Computed values

PBE gives CuO [P42/mmc] a unit cell volume of 45.65 Å³ and a number of formula units Z of 2.
r²SCAN+rVV10 predicts that SrTiTeO6 [P312] has a volume of the unit cell (Z = 1) of 123.8 Å³.
MACE-MPA-0 (machine-learned potential) predicts that Sr2ZrRuO6 [I4/m] has a cell volume V (20 atoms) of 269.6 Å³.
HSE06 gives CsK2LiCl4 [Cmmm] a unit-cell volume of 483.2 Å³, a number of formula units Z of 2 and a volume per atom of 30.20 Å³.
HISS+SOC gives Ba6MgZnS8 [R32] a volume of the conventional unit cell (hexagonal axes) of 1407 Å³ and a number of formula units Z of 3.
rVV10 gives TiSTe [P3m1] a unit cell volume of 146.2 Å³, a number of atoms in the cell of 6 and a volume per atom of 24.36 Å³.
r2SCAN gives Ba3Co2O7 [Ccce] a unit cell volume of 672.0 Å³ and a number of atoms in the cell of 48.
PET-OMat-S (machine-learned potential) predicts that Nb2CoIr5 [I4/mmm] has a unit cell volume of 235.9 Å³ and a number of formula units Z of 2.